Pb3ZnS4 (Pm-3m) / HSE06 hybrid DFT (remark: doubtful: it includes the strain energy of another functional's geometry) / E_f -0.4 eV/atom
VSe3 (P21/m) / r²SCAN+rVV10 / E_f -0.6 eV/atom
Sc3CP (Cmcm) / r2SCAN meta-GGA / E_f -1.1 eV/atom
MnY3C3 (Cmcm) / r2SCAN meta-GGA / E_f -0.4 eV/atom
Ga3AuSc2 (P3m1) / WC (remark: doubtful: it includes the strain energy of another functional's geometry) / E_f -0.7 eV/atom
V6O7F5 (P1) / r²SCAN+U / E_f -2.8 eV/atom
Co2Mn3Ge5 (P6/mmm) / r2SCAN meta-GGA / E_f -0.1 eV/atom
Bi2O2BrCl (P4mm) / r²SCAN+rVV10 / E_f -1.4 eV/atom
Pb0.743Cd0.257Se (Fm-3m), random alloy / r²SCAN+rVV10 / E_f -0.7 eV/atom
TaNbWAg3 (Pm) / SG4 / E_f 0.4 eV/atom
Ta3LaSr2O11 (Immm) / r2SCAN meta-GGA / E_f -3.4 eV/atom
InYSe3 (P3m1), two-dimensional structure, 1 ML / rVV10 / E_f -1.1 eV/atom